According to r2SCAN, Ba2Pd3Zn in Pmm2 has a 5p orbital population per Ba atom (occupied states) of 6.0, a normalized first moment of the occupied Ba 5p projected density of states about E_F of -13.57 eV, a 4d orbital population per Pd atom (occupied states) of 9.6, a normalized first moment of the occupied Pd 4d projected density of states about E_F of -2.53 eV, a 3d orbital population per Zn atom (occupied states) of 10 and a normalized first moment of the occupied Zn 3d projected density of states about E_F of -7.29 eV.
According to r2SCAN, Y2Zr2O5S2 in I4/mmm has a 4d orbital population per Y atom (occupied states) of 1.5, an occupied Y 4d band centre relative to the VBM of -3.40 eV, a 4d orbital population per Zr atom (occupied states) of 1.8, an occupied Zr 4d band centre relative to the VBM of -4.71 eV, a 2p orbital population per O atom (occupied states) of 4.9 and an occupied O 2p band centre relative to the VBM of -3.85 eV.
At the r2SCAN+U level, sarcopside-type Co3(PO4)2 shows a 3d orbital population per Co atom (occupied states) of 7.2, an occupied Co 3d band centre relative to the VBM of -2.55 eV, a 3p orbital population per P atom (occupied states) of 1.0, an occupied P 3p band centre relative to the VBM of -6.08 eV, a 2p orbital population per O atom (occupied states) of 5.1 and an occupied O 2p band centre relative to the VBM of -3.91 eV.
At the r2SCAN level, MgPd2Al2 in P4/mbm shows a 4d orbital population per Pd atom (occupied states) of 9.4, a normalized first moment of the occupied Pd 4d projected density of states about E_F of -4.14 eV, a 3p orbital population per Al atom (occupied states) of 2.5 and a normalized first moment of the occupied Al 3p projected density of states about E_F of -3.94 eV.
At the r2SCAN+rVV10 level, La6PdTe5 in C2/m shows a 5d orbital population per La atom (occupied states) of 2.2, a normalized first moment of the occupied La 5d projected density of states about E_F of -2.62 eV, a 4f orbital population per La atom (occupied states) of 0.2, a normalized first moment of the occupied La 4f projected density of states about E_F of -2.33 eV, a 4d orbital population per Pd atom (occupied states) of 9.2 and a normalized first moment of the occupied Pd 4d projected density of states about E_F of -3.34 eV.
According to r2SCAN, Sc4NiRh2 in R-3m has a 3d orbital population per Sc atom (occupied states) of 1.8, a normalized first moment of the occupied Sc 3d projected density of states about E_F of -2.07 eV, a 3d orbital population per Ni atom (occupied states) of 8.9, a normalized first moment of the occupied Ni 3d projected density of states about E_F of -1.95 eV, a 4d orbital population per Rh atom (occupied states) of 8.5 and a normalized first moment of the occupied Rh 4d projected density of states about E_F of -2.89 eV.
At the r2SCAN level, YIrP in P63/mmc shows a 4d orbital population per Y atom (occupied states) of 2.0, a normalized first moment of the occupied Y 4d projected density of states about E_F of -2.87 eV, a 5d orbital population per Ir atom (occupied states) of 8.1, a normalized first moment of the occupied Ir 5d projected density of states about E_F of -3.15 eV, a 3p orbital population per P atom (occupied states) of 3.7 and a normalized first moment of the occupied P 3p projected density of states about E_F of -4.54 eV.
According to r2SCAN, Ca2Pt3GaAl4 in P-4m2 has a 3p orbital population per Al atom (occupied states) of 2.3 and a normalized first moment of the occupied Al 3p projected density of states about E_F of -3.46 eV.
At the r2SCAN level, Sr2Ni3N2 in Cmce shows a 3d orbital population per Ni atom (occupied states) of 8.7, a normalized first moment of the occupied Ni 3d projected density of states about E_F of -1.97 eV, a 2p orbital population per N atom (occupied states) of 4.5 and a normalized first moment of the occupied N 2p projected density of states about E_F of -4.75 eV.
At the r2SCAN+rVV10 level, In2Se3 in Imm2 shows a 5s orbital population per In atom (occupied states) of 1.0, an occupied In 5s band centre relative to the VBM of -6.36 eV, a 5p orbital population per In atom (occupied states) of 1.6, a 4p orbital population per Se atom (occupied states) of 4.5 and an occupied Se 4p band centre relative to the VBM of -2.71 eV.
At the r2SCAN+rVV10 level, Sr2Pd in C2/m shows a 4d orbital population per Pd atom (occupied states) of 9.7 and a normalized first moment of the occupied Pd 4d projected density of states about E_F of -2.77 eV.
At the r2SCAN+rVV10 level, CuUSn2S5 in Cmc21 shows a 3d orbital population per Cu atom (occupied states) of 9.6, an occupied Cu 3d band centre relative to the VBM of -2.34 eV, a 6d orbital population per U atom (occupied states) of 2.7, a 5f orbital population per U atom (occupied states) of 2.8, an occupied U 5f band centre relative to the VBM of -1.67 eV and a 5s orbital population per Sn atom (occupied states) of 1.8.
According to r2SCAN+U, ZnVO3 in P-1 has a 3d orbital population per Zn atom (occupied states) of 9.9, an occupied Zn 3d band centre relative to the VBM of -5.76 eV, a 3d orbital population per V atom (occupied states) of 2.9, an occupied V 3d band centre relative to the VBM of -3.51 eV, a 2p orbital population per O atom (occupied states) of 5.0 and an occupied O 2p band centre relative to the VBM of -4.01 eV.
According to r2SCAN, TiRhSn in P-62m has a 3d orbital population per Ti atom (occupied states) of 2.8, a normalized first moment of the occupied Ti 3d projected density of states about E_F of -2.23 eV, a 4d orbital population per Rh atom (occupied states) of 8.4, a normalized first moment of the occupied Rh 4d projected density of states about E_F of -3.21 eV, a 5s orbital population per Sn atom (occupied states) of 1.3 and a normalized first moment of the occupied Sn 5s projected density of states about E_F of -8.76 eV.
At the r2SCAN level, TiRhPtCu in F-43m shows a 3d orbital population per Cu atom (occupied states) of 9.7 and a normalized first moment of the occupied Cu 3d projected density of states about E_F of -2.68 eV.
At the r2SCAN level, CaPd4Bi2 in P42/mnm shows a 4d orbital population per Pd atom (occupied states) of 9.4, a normalized first moment of the occupied Pd 4d projected density of states about E_F of -2.73 eV, a 6s orbital population per Bi atom (occupied states) of 1.7, a normalized first moment of the occupied Bi 6s projected density of states about E_F of -11.40 eV, a 6p orbital population per Bi atom (occupied states) of 3.6 and a normalized first moment of the occupied Bi 6p projected density of states about E_F of -3.29 eV.